First-principles data

When N substituting for P (N_P) in zinc-blende aluminum phosphide (F-43m) (in the growth that favours it most) is calculated with r2SCAN with HSE06 band edges, the formation energy with Fermi level at valence band top (charge 0) is 1.71 eV and the formation energy with Fermi level at valence band top (charge -1) is 4.67 eV.
When Cu vacancy in Cu2HgIn2S5 (Cm) (site 2a at 0.19 0 0.19, in the growth that favours it most) is calculated with r2SCAN with HSE06 band edges, the formation energy with Fermi level at valence band top (charge 0) is 0.72 eV and the formation energy with Fermi level at valence band top (charge -1) is 0.75 eV.
We ran r2SCAN+rVV10 with HSE06 band edges on N on Se's site in Cd3SeS2 (Fdd2) (in the growth that favours it most) (remark: further charges may be stable) and found that its formation energy with Fermi level at valence band top (charge +1) is 4.01 eV, its formation energy with Fermi level at valence band top (charge 0) is 3.49 eV and its formation energy with Fermi level at valence band top (charge -1) is 3.95 eV.
We ran r2SCAN with HSE06 band edges on S substituting for F (S_F) in α-PbO2-type magnesium fluoride (in the growth that favours it most) (remark: further charges may be stable) and found that its formation energy with Fermi level at valence band top (charge +3) is -5.31 eV, its formation energy with Fermi level at valence band top (charge +2) is -2.73 eV, its formation energy with Fermi level at valence band top (charge +1) is -0.51 eV, its formation energy with Fermi level at valence band top (charge 0) is 3.13 eV and its formation energy with Fermi level at valence band top (charge -1) is 8.87 eV.
When O vacancy in Se2O5 (P21/c) (site 4e at 0.21 0.61 0.88, in equilibrium with the phases into which the crystal would decompose) is calculated with r2SCAN+rVV10 with HSE06 band edges (remark: From another starting structure this defect rearranged the whole cell, so a lower form exists, its energies are upper limits, and its levels may be wrong), the formation energy with Fermi level at valence band top (charge 0) is 0.10 eV, the formation energy with Fermi level at valence band top (charge -1) is 3.53 eV and the formation energy with Fermi level at valence band top (charge -2) is 5.58 eV.
We ran r2SCAN with HSE06 band edges on a native O interstitial (O_i) in triclinic Al10B12Ba8O41 (P-1) (in the growth that favours it most) and found that its formation energy with Fermi level at valence band top (charge +1) is 1.47 eV, its formation energy with Fermi level at valence band top (charge 0) is 2.40 eV, its formation energy with Fermi level at valence band top (charge -1) is 4.97 eV and its formation energy with Fermi level at valence band top (charge -2) is 8.24 eV.
When N on Te's site in Cu2BeSiTe4 (I-42m) (in the growth that favours it most) is calculated with r2SCAN+rVV10 with HSE06 band edges, the formation energy with Fermi level at valence band top (charge 0) is 3.22 eV and the formation energy with Fermi level at valence band top (charge -1) is 3.26 eV.
We ran r2SCAN with HSE06 band edges on interstitial H in AgAlO2 (P63/mmc) (in equilibrium with the phases into which the crystal would decompose) and found that its formation energy with Fermi level at valence band top (charge +1) is 0.65 eV.
When Pr substituting for K (Pr_K) in monoclinic BF2KO (P2_1/c) (site 4e at 0.35 0.72 0.85, in the growth that favours it most) is calculated with r2SCAN with HSE06 band edges (remark: further charges may be stable), the formation energy with Fermi level at valence band top (charge +2) is -6.52 eV and the formation energy with Fermi level at valence band top (charge 0) is 5.82 eV.
We ran r2SCAN with HSE06 band edges on Cl substituting for O (Cl_O) in monoclinic AgPO3 (silver metaphosphate) (P2_1/c) (site 4e at 0.12 0.49 0.67, in the growth that favours it most) and found that its formation energy with Fermi level at valence band top (charge +1) is -0.30 eV, its formation energy with Fermi level at valence band top (charge 0) is 2.68 eV and its formation energy with Fermi level at valence band top (charge -1) is 4.18 eV.
When a S-site vacancy (V_S) in monoclinic Ag2GeHgS3Te (Cm) (site 4b at 0.35 0.28 0.23, in the growth that favours it most) is calculated with r2SCAN+rVV10 with HSE06 band edges (remark: further charges may be stable), the formation energy with Fermi level at valence band top (charge +2) is 0.90 eV, the formation energy with Fermi level at valence band top (charge +1) is 1.41 eV and the formation energy with Fermi level at valence band top (charge 0) is 1.25 eV.
We ran r2SCAN with HSE06 band edges on Cl substituting for O (Cl_O) in orthorhombic La2O5Ti (site 4c at 0.26 0.25 0.38, in the growth that favours it most) and found that its formation energy with Fermi level at valence band top (charge +1) is -2.39 eV, its formation energy with Fermi level at valence band top (charge 0) is 1.70 eV and its formation energy with Fermi level at valence band top (charge -1) is 5.96 eV.
When Eu substituting for Ag (Eu_Ag) in tetragonal AgGaSe4Si (I-4) (in the growth that favours it most) is calculated with r2SCAN+rVV10 with HSE06 band edges, the formation energy with Fermi level at valence band top (charge +1) is 0.46 eV, the formation energy with Fermi level at valence band top (charge 0) is 2.60 eV, the formation energy with Fermi level at valence band top (charge -1) is 4.40 eV, the formation energy with Fermi level at valence band top (charge -2) is 7.29 eV, the formation energy with Fermi level at valence band top (charge -3) is 9.95 eV and the formation energy with Fermi level at valence band top (charge -4) is 13.32 eV.
When F substituting for Se (F_Se) in tetragonal AlCu2GaSe4 (I-42m) (in the growth that favours it most) is calculated with r2SCAN with HSE06 band edges, the formation energy with Fermi level at valence band top (charge +1) is 1.51 eV, the formation energy with Fermi level at valence band top (charge 0) is 2.35 eV and the formation energy with Fermi level at valence band top (charge -1) is 3.32 eV.
When a Te-on-Zr antisite (Te_Zr) in orthorhombic CaO8TeZr2 (Cmmm) (in the growth that favours it most) is calculated with r2SCAN with HSE06 band edges (remark: further charges may be stable), the formation energy with Fermi level at valence band top (charge +2) is -3.57 eV, the formation energy with Fermi level at valence band top (charge +1) is -1.04 eV and the formation energy with Fermi level at valence band top (charge 0) is 0.72 eV.
We ran r2SCAN with HSE06 band edges on a native Sr interstitial (Sr_i) in monoclinic N6Sr5Ti2 (C2/c) (in the growth that favours it most) (remark: further charges may be stable) and found that its formation energy with Fermi level at valence band top (charge +2) is -2.02 eV.
When a F-site vacancy (V_F) in monoclinic Ag2BaF6Pd (C2/m) (site 4e at 0.25 0.25 0, in the growth that favours it most) is calculated with r2SCAN with HSE06 band edges (remark: further charges may be stable), the formation energy with Fermi level at valence band top (charge +1) is -0.46 eV.
We ran r2SCAN+rVV10 with HSE06 band edges on an Al-site vacancy (V_Al) in tetragonal Ag2AlGaTe4 (I-4) (in the growth that favours it most) (remark: further charges may be stable) and found that its formation energy with Fermi level at valence band top (charge +3) is 2.44 eV, its formation energy with Fermi level at valence band top (charge +2) is 2.28 eV, its formation energy with Fermi level at valence band top (charge -2) is 2.61 eV and its formation energy with Fermi level at valence band top (charge -3) is 3.72 eV.
When an O-site vacancy (V_O) in trigonal GeInO3 (P-31m) (in the growth that favours it most) is calculated with r2SCAN with HSE06 band edges, the formation energy with Fermi level at valence band top (charge +2) is -1.06 eV, the formation energy with Fermi level at valence band top (charge +1) is 0.02 eV and the formation energy with Fermi level at valence band top (charge 0) is 1.26 eV.
When P substituting for S (P_S) in orthorhombic CsCuS4 (P2_12_12_1) (site 4a at 0.15 0.36 0.85, in the growth that favours it most) is calculated with r2SCAN+rVV10 with HSE06 band edges, the formation energy with Fermi level at valence band top (charge +1) is 1.30 eV, the formation energy with Fermi level at valence band top (charge 0) is 2.01 eV and the formation energy with Fermi level at valence band top (charge -1) is 3.54 eV.
We ran r2SCAN with HSE06 band edges on Al substituting for Zn (Al_Zn) in orthorhombic O5PdSr2Zn (Cmc2_1) (in equilibrium with the phases into which the crystal would decompose) (remark: further charges may be stable) and found that its formation energy with Fermi level at valence band top (charge +1) is -1.05 eV.
We ran r2SCAN with HSE06 band edges on F vacancy in Al2GeO4F2 (Pnma) (in the growth that favours it most) (remark: further charges may be stable) and found that its formation energy with Fermi level at valence band top (charge +1) is -2.32 eV, its formation energy with Fermi level at valence band top (charge 0) is 3.07 eV and its formation energy with Fermi level at valence band top (charge -1) is 8.87 eV.
When Mg substituting for In (Mg_In) in monoclinic Bi3InSe8Sn2 (C2/m) (in the growth that favours it most) is calculated with r2SCAN+rVV10 with HSE06 band edges, the formation energy with Fermi level at valence band top (charge 0) is 0.82 eV and the formation energy with Fermi level at valence band top (charge -1) is 0.82 eV.
We ran r2SCAN with HSE06 band edges on Cl substituting for O (Cl_O) in orthorhombic Lu2O5Zr (Cmcm) (site 8f at 0 0.05 0.62, in the growth that favours it most) and found that its formation energy with Fermi level at valence band top (charge +1) is -2.94 eV, its formation energy with Fermi level at valence band top (charge 0) is 1.62 eV and its formation energy with Fermi level at valence band top (charge -1) is 6.77 eV.
We ran r2SCAN+rVV10 with HSE06 band edges on a Se-on-S antisite (Se_S) in monoclinic Mg3SSe2 (Cc) (in the growth that favours it most) and found that its formation energy with Fermi level at valence band top (charge 0) is -0.07 eV.
When a Rb-site vacancy (V_Rb) in rhombohedral O2RbY (R-3m) (in the growth that favours it most) is calculated with r2SCAN with HSE06 band edges (remark: further charges may be stable), the formation energy with Fermi level at valence band top (charge 0) is 1.45 eV and the formation energy with Fermi level at valence band top (charge -1) is 2.33 eV.
When Li substituting for Cd (Li_Cd) in tetragonal Cd2HgMgSe4 (I-42m) (in the growth that favours it most) is calculated with r2SCAN+rVV10 with HSE06 band edges, the formation energy with Fermi level at valence band top (charge +1) is 1.03 eV, the formation energy with Fermi level at valence band top (charge 0) is 1.05 eV and the formation energy with Fermi level at valence band top (charge -1) is 1.24 eV.
When F substituting for Te (F_Te) in tetragonal AsCuGa2Te2 (I-4m2) (in the growth that favours it most) is calculated with r2SCAN+rVV10 with HSE06 band edges, the formation energy with Fermi level at valence band top (charge +1) is 1.77 eV, the formation energy with Fermi level at valence band top (charge 0) is 2.51 eV, the formation energy with Fermi level at valence band top (charge -1) is 2.76 eV, the formation energy with Fermi level at valence band top (charge -2) is 4.09 eV and the formation energy with Fermi level at valence band top (charge -3) is 5.08 eV.
When K substituting for Ba (K_Ba) in orthorhombic Ba2Ge (Pnma) (site 4c at 0.02 0.25 0.17, in the growth that favours it most) is calculated with r2SCAN with HSE06 band edges, the formation energy with Fermi level at valence band top (charge 0) is 0.56 eV and the formation energy with Fermi level at valence band top (charge -1) is 0.56 eV.
When Cl substituting for O (Cl_O) in monoclinic V2O5 (vanadium pentoxide) (C2/m) (site 4i at 0.15 0 0.48, in equilibrium with the phases into which the crystal would decompose) is calculated with r2SCAN+rVV10 with HSE06 band edges (remark: further charges may be stable), the formation energy with Fermi level at valence band top (charge 0) is 1.81 eV.
We ran r2SCAN with HSE06 band edges on Sm on Ga's site in hexagonal Ga2S3 (P61) (site 6a at 0.01 0.33 0, in the growth that favours it most) and found that its formation energy with Fermi level at valence band top (charge +1) is 1.17 eV, its formation energy with Fermi level at valence band top (charge 0) is 1.50 eV, its formation energy with Fermi level at valence band top (charge -1) is 4.64 eV and its formation energy with Fermi level at valence band top (charge -2) is 7.25 eV.
We ran r2SCAN+rVV10 with HSE06 band edges on As on S's site in BPS4 (I222) (in the growth that favours it most) and found that its formation energy with Fermi level at valence band top (charge +1) is 1.36 eV, its formation energy with Fermi level at valence band top (charge 0) is 2.14 eV and its formation energy with Fermi level at valence band top (charge -1) is 4.28 eV.